DFT results

With GGA-PBEsol, we obtain for Al$_{3}$InSb$_{4}$ [Cm, no. 8] a volume of the conventional unit cell of 486.8 Å³ and a number of formula units Z of 2.
With GGA-PBEsol, we obtain for Rh$_{2}$NiTe$_{4}$ [Cm, no. 8] a volume of the conventional unit cell (14 atoms) of 292.5 Å³ and a volume per atom of 20.89 Å³.
With SevenNet-0 (machine-learned potential), we obtain for Pb$_{3}$Ca [Pm$\bar{3}$m, no. 221] a volume of the conventional unit cell of 121.6 Å³ and a number of formula units Z of 1.
With PET-OMat-S+D3(BJ) (machine-learned potential), we obtain for β-cristobalite SiO$_{2}$ [I$\bar{4}$2d, no. 122] a volume of the conventional unit cell of 176.1 Å³ and a number of atoms in the cell of 12.
Calculations on NiGeN$_{2}$ [P6$_{3}$/mmc, no. 194] with DFT-LDA yield a volume of the conventional unit cell (8 atoms) of 79.35 Å³ and a volume per atom of 9.918 Å³.
With r2SCAN meta-GGA, we obtain for Au$_{2}$Ta [Cmmm, no. 65] a volume of the conventional unit cell (6 atoms) of 102.7 Å³.
With PET-OMat-S (machine-learned potential), we obtain for Pd$_{2}$SmLiP$_{2}$ [P$\bar{3}$m1, no. 164] a volume of the conventional unit cell of 98.99 Å³ and a number of formula units Z of 1.
Calculations on Lu$_{4}$C$_{3}$ [I$\bar{4}$3d, no. 220] with SevenNet-l3i5 (machine-learned potential) yield a volume of the conventional unit cell (28 atoms) of 444.4 Å³ and a volume per atom of 15.87 Å³.
With PET-OMat-S (machine-learned potential), we obtain for Ga$_{2}$Ir$_{4}$Sr$_{4}$SiGe [I4mm, no. 107] a volume of the conventional unit cell of 571.0 Å³, a number of formula units Z of 2 and a volume per atom of 23.79 Å³.
Calculations on trigonal Ge$_{2}$Sb$_{2}$Te$_{5}$ with rev-vdW-DF2 yield a volume of the conventional unit cell of 273.8 Å³, a number of atoms in the cell of 9 and a volume per atom of 30.42 Å³.
Calculations on wurtzite BeTe with HSE06+D3 yield a volume of the conventional unit cell (Z = 2) of 85.04 Å³.
Calculations on Ru$_{3}$Ta [Pm$\bar{3}$m, no. 221] with PW91 yield a volume of the conventional unit cell of 59.62 Å³ and a number of atoms in the cell of 4.
With rev-vdW-DF2, we obtain for Ta2Pt3S4Se6 [P3m1] a volume of the conventional unit cell of 314.5 Å³ and a number of atoms in the cell of 15.
With GGA-PBE, we obtain for W$_{2}$NbCuS$_{6}$ [Amm2, no. 38] a volume of the conventional unit cell (Z = 2) of 403.0 Å³ and a volume per atom of 20.15 Å³.
With GGA-PBEsol, we obtain for Al$_{4}$Cu [I4/mmm, no. 139] a volume of the conventional unit cell (Z = 2) of 149.3 Å³.
With r2SCAN meta-GGA, we obtain for PdIr$_{2}$Rh$_{3}$ [P4/mmm, no. 123] a volume of the conventional unit cell of 84.48 Å³ and a number of formula units Z of 1.
With PET-MAD-S 1.6 (machine-learned potential), we obtain for In$_{2}$GaAs$_{3}$ [Cmcm, no. 63] (remark: doubtful: it relaxed to a cell whose proportions differ from the given one's by over 8%) a volume of the conventional unit cell (24 atoms) of 613.9 Å³.
Calculations on Ge$_{2}$TaSe$_{4}$ [P3m1, no. 156] with r2SCAN meta-GGA yield a volume of the conventional unit cell of 178.8 Å³ and a number of atoms in the cell of 7.
Calculations on Sc2PdAu3 [P4mm] with HISS yield a volume of the conventional unit cell of 107.8 Å³ and a number of atoms in the cell of 6.
Calculations on HfCdBa$_{2}$O$_{5}$ [Pmm2, no. 25] with r2SCAN meta-GGA yield a volume of the conventional unit cell of 149.1 Å³ and a number of formula units Z of 1.
Calculations on Zn2Mo3O8 [P63mc] with r2SCAN+U yield a volume of the conventional unit cell of 286.0 Å³, a number of atoms in the cell of 26 and a volume per atom of 11.00 Å³.
With r2SCAN meta-GGA, we obtain for Sc7Ni2Te2 [Imm2] a volume of the conventional unit cell (22 atoms) of 473.9 Å³.
With r2SCAN+rVV10, we obtain for InAg [P$\bar{6}$m2, no. 187] a volume of the conventional unit cell of 40.39 Å³ and a number of atoms in the cell of 2.
With r2SCAN meta-GGA, we obtain for WNb [P4/nmm, no. 129] a volume of the conventional unit cell of 67.30 Å³ and a number of atoms in the cell of 4.